| Formula | Space group | System | Functional | Result |
|---|---|---|---|---|
| PdSe | P4$_{2}$/m | T = 300 K | r²SCAN | ω at 50% κ$_{ph}$ accumulation 37 cm-1; ω at 90% κ$_{ph}$ accumulation 95 cm-1 |
| MnZr$_{2}$TaO$_{8}$ | C2/m | T = 300 K | r2SCAN+U | ω at 50% κ$_{ph}$ accumulation 75 cm-1; ω at 90% κ$_{ph}$ accumulation 244 cm-1 |
| Ag4Bi2O5 | Pnna | at 300 K | r²SCAN | ω at 50% κ$_{ph}$ accumulation 27 cm-1; ω at 90% κ$_{ph}$ accumulation 302 cm-1 |
| InSbS4 | P2/m | at 600 K | r2SCAN+rVV10 | ω at 50% κ$_{ph}$ accumulation 52 cm-1; ω at 90% κ$_{ph}$ accumulation 122 cm-1 |
| AgIn$_{3}$P$_{2}$Se$_{2}$ | P$\bar{4}$m2 | T = 300 K | r2SCAN+rVV10 | ω at 50% κ$_{ph}$ accumulation 59 cm-1; ω at 90% κ$_{ph}$ accumulation 108 cm-1 |
| SrRuVO$_{6}$ | P3 | T = 600 K | r²SCAN | ω at 50% κ$_{ph}$ accumulation 61 cm-1; ω at 90% κ$_{ph}$ accumulation 176 cm-1 |
| Ni$_{2}$FeRhO$_{6}$ | R3 | T = 300 K | r2SCAN+U | ω at 50% κ$_{ph}$ accumulation 85 cm-1; ω at 90% κ$_{ph}$ accumulation 194 cm-1 |
| Mn$_{2}$InTaO$_{6}$ | R3 | T = 600 K | r2SCAN+U | ω at 50% κ$_{ph}$ accumulation 55 cm-1; ω at 90% κ$_{ph}$ accumulation 156 cm-1 |
| monoclinic BiAlB$_2$O$_6$ | C2 | at 300 K | r²SCAN | ω at 50% κ$_{ph}$ accumulation 41 cm-1 |
| MgGa$_{2}$I$_{8}$ | C2/m | T = 300 K | r2SCAN+rVV10 | ω at 50% κ$_{ph}$ accumulation 21 cm-1; ω at 90% κ$_{ph}$ accumulation 61 cm-1 |
| GeO | Pca21 | at 600 K | r2SCAN+rVV10 | ω at 50% κ$_{ph}$ accumulation 48 cm-1; ω at 90% κ$_{ph}$ accumulation 104 cm-1 |
| Cu$_{2}$CdSnSe$_{2}$S$_{2}$ | Fmm2 | T = 300 K | r²SCAN | ω at 50% κ$_{ph}$ accumulation 26 cm-1; ω at 90% κ$_{ph}$ accumulation 58 cm-1 |
| GaPO$_{4}$ | C222$_{1}$ | T = 300 K | r²SCAN | ω at 50% κ$_{ph}$ accumulation 51 cm-1 |
| Cu$_{2}$FeSn$_{3}$S$_{8}$ | R$\bar{3}$m | T = 300 K | r²SCAN | ω at 50% κ$_{ph}$ accumulation 39 cm-1; ω at 90% κ$_{ph}$ accumulation 107 cm-1 |
| CoSiF6 | R-3 | at 300 K | r2SCAN+U | ω at 50% κ$_{ph}$ accumulation 65 cm-1; ω at 90% κ$_{ph}$ accumulation 165 cm-1 |
| CsEr$_{6}$CI$_{12}$ | R$\bar{3}$ | T = 600 K | r2SCAN+rVV10 | ω at 50% κ$_{ph}$ accumulation 19 cm-1; ω at 90% κ$_{ph}$ accumulation 58 cm-1 |
| Ca5N2S2 | C2/m | at 300 K | r²SCAN | ω at 50% κ$_{ph}$ accumulation 65 cm-1; ω at 90% κ$_{ph}$ accumulation 213 cm-1 |
| Eu$_{3}$GaO$_{6}$ | Cmc2$_{1}$ | T = 600 K | r²SCAN | ω at 50% κ$_{ph}$ accumulation 51 cm-1; ω at 90% κ$_{ph}$ accumulation 132 cm-1 |
| MgZnO$_{2}$ | Pna2$_{1}$ | T = 600 K | r²SCAN | ω at 50% κ$_{ph}$ accumulation 70 cm-1; ω at 90% κ$_{ph}$ accumulation 168 cm-1 |
| CaMg3O4 | Cmmm | at 600 K | r²SCAN | ω at 50% κ$_{ph}$ accumulation 141 cm-1; ω at 90% κ$_{ph}$ accumulation 383 cm-1 |
| Bi$_{2}$CuO$_{4}$ | I4cm | T = 600 K | r²SCAN | ω at 50% κ$_{ph}$ accumulation 41 cm-1; ω at 90% κ$_{ph}$ accumulation 221 cm-1 |
| Cu2As2O7 | C2/c | at 300 K | r²SCAN | ω at 50% κ$_{ph}$ accumulation 47 cm-1 |
| ErBO$_{3}$ | C2/c | T = 600 K | r²SCAN | ω at 50% κ$_{ph}$ accumulation 58 cm-1; ω at 90% κ$_{ph}$ accumulation 263 cm-1 |
| EuB$_{4}$O$_{7}$ | Pmn2$_{1}$ | T = 600 K | r²SCAN | ω at 50% κ$_{ph}$ accumulation 88 cm-1; ω at 90% κ$_{ph}$ accumulation 583 cm-1 |
| Ca$_{2}$Mo$_{3}$O$_{8}$ | P$\bar{1}$ | T = 600 K | r2SCAN+U | ω at 50% κ$_{ph}$ accumulation 69 cm-1; ω at 90% κ$_{ph}$ accumulation 197 cm-1 |
| Mg$_{2}$NiF$_{6}$ | P4$_{2}$/mnm | T = 600 K | r2SCAN+U | ω at 50% κ$_{ph}$ accumulation 111 cm-1; ω at 90% κ$_{ph}$ accumulation 265 cm-1 |
| ZrRhSb | F-43m | at 300 K | r²SCAN | ω at 50% κ$_{ph}$ accumulation 87 cm-1; ω at 90% κ$_{ph}$ accumulation 161 cm-1 |
| PbFCl-type LaSF | - | T = 600 K | r²SCAN | ω at 50% κ$_{ph}$ accumulation 67 cm-1; ω at 90% κ$_{ph}$ accumulation 181 cm-1 |
| MnPdO$_{4}$ | C2/m | T = 600 K | r2SCAN+U+rVV10 | ω at 50% κ$_{ph}$ accumulation 141 cm-1; ω at 90% κ$_{ph}$ accumulation 278 cm-1 |
| monoclinic ZnLi$_2$GeS$_4$ | Pc | at 600 K | r²SCAN | ω at 50% κ$_{ph}$ accumulation 45 cm-1; ω at 90% κ$_{ph}$ accumulation 81 cm-1 |
| C$_{16}$H$_{6}$O$_{10}$Ti$_{2}$ | I4$_{1}$22 | T = 300 K | r2SCAN+rVV10 | ω at 50% κ$_{ph}$ accumulation 60 cm-1 |
| Ga$_{4}$Sb$_{3}$As | I$\bar{4}$2m | T = 300 K | r2SCAN+rVV10 | ω at 50% κ$_{ph}$ accumulation 41 cm-1; ω at 90% κ$_{ph}$ accumulation 95 cm-1 |